Simulation summary

We ran r²SCAN on monoclinic K$_2$AgPu$_3$O$_{12}$ (C2/m, #12) and found that its formation energy relative to the convex hull is 62 meV per atom, its cohesive energy E$_c$ is 4.86 eV atom⁻¹, its density is 6.31 g/cc and its heat of formation with spin-orbit effects included is -2.256 eV atom⁻¹.
We ran r²SCAN on K2DyPuO6 (Fm-3m) (remark: 4f levels left out) and found that its formation energy relative to the convex hull is 0.0 meV per atom, its density is 6.32 g/cc and its net non-4f magnetic moment is 0.00 μB per formula unit.
When rhombohedral Cs$_4$CaPu$_3$O$_{12}$ (R$\bar{3}$, #148) is calculated with r2SCAN+U, the formation energy relative to the convex hull is 47 meV per atom and the density is 7.24 g/cc.
We ran r2SCAN+rVV10 on tetragonal FrBrCl (I4/mmm, #139) and found that its formation energy relative to the convex hull is 23 meV per atom, its density is 4.50 g/cc and its heat of formation with spin-orbit effects included is -1.524 eV atom⁻¹.
When La2CuPtO6 (P21/m) is calculated with r²SCAN, the formation energy relative to the convex hull is 0.0 meV per atom, the cohesive energy E$_c$ is 5.72 eV atom⁻¹, the density is 8.36 g/cc and the heat of formation with spin-orbit effects included is -2.277 eV atom⁻¹.
We ran r2SCAN+rVV10 on Ge2OF4 (Cc) and found that its formation energy relative to the convex hull is 121 meV per atom, its cohesive energy E$_c$ is 4.27 eV atom⁻¹ and its density is 3.45 g/cc.
When cubic HfFeCoIn (F$\bar{4}$3m, #216) is calculated with r²SCAN, the formation energy relative to the convex hull is 164 meV per atom, the cohesive energy E$_c$ is 4.67 eV atom⁻¹, the density is 10.88 g/cc and the heat of formation with spin-orbit effects included is -0.133 eV atom⁻¹.
When monoclinic Sn$_2$GeTe$_3$ (Pm, #6) is calculated with r2SCAN+rVV10, the formation energy relative to the convex hull is 24 meV per atom, the cohesive energy E$_c$ is 3.27 eV atom⁻¹, the density is 6.25 g/cc and the heat of formation with spin-orbit effects included is -0.178 eV atom⁻¹.
We ran r²SCAN on rhombohedral AgRuCl$_6$ (R$\bar{3}$, #148) and found that its formation energy relative to the convex hull is 0.0 meV per atom, its cohesive energy E$_c$ is 2.78 eV atom⁻¹ and its density is 3.75 g/cc.
We ran r2SCAN+rVV10 on N2S3O5 (P21/c) and found that its formation energy relative to the convex hull is 207 meV per atom, its cohesive energy E$_c$ is 3.91 eV atom⁻¹ and its density is 2.44 g/cc.
We ran r²SCAN on monoclinic K$_2$Pt(NO$_2$)$_3$Cl$_3$ (P2$_1$/m, #11) and found that its formation energy relative to the convex hull is 5 meV per atom, its cohesive energy E$_c$ is 3.73 eV atom⁻¹, its density is 3.20 g/cc and its heat of formation with spin-orbit effects included is -0.885 eV atom⁻¹.
We ran r2SCAN+rVV10 on monoclinic Ba$_2$MgAs$_2$ (P2$_1$/c, #14) and found that its formation energy relative to the convex hull is 0.0 meV per atom, its cohesive energy E$_c$ is 3.75 eV atom⁻¹ and its density is 4.70 g/cc.
When C11H16N2O3 (P-1) is calculated with r2SCAN+rVV10, the formation energy relative to the convex hull is 146 meV per atom, the cohesive energy E$_c$ is 4.67 eV atom⁻¹ and the density is 1.38 g/cc.
We ran r2SCAN+rVV10 on orthorhombic RbAgUSe$_3$ (Cmcm, #63) and found that its formation energy relative to the convex hull is 0.0 meV per atom, its cohesive energy E$_c$ is 4.30 eV atom⁻¹, its density is 6.51 g/cc and its heat of formation with spin-orbit effects included is -1.284 eV atom⁻¹.
When tetragonal SrAgMgF$_6$ (P4$_2$nm, #102) is calculated with r²SCAN, the formation energy relative to the convex hull is 119 meV per atom, the cohesive energy E$_c$ is 4.32 eV atom⁻¹ and the density is 4.19 g/cc.
When monoclinic K$_2$Ge$_3$Br$_8$ (C2/m, #12) is calculated with r2SCAN+rVV10, the formation energy relative to the convex hull is 41 meV per atom, the cohesive energy E$_c$ is 2.97 eV atom⁻¹ and the density is 3.60 g/cc.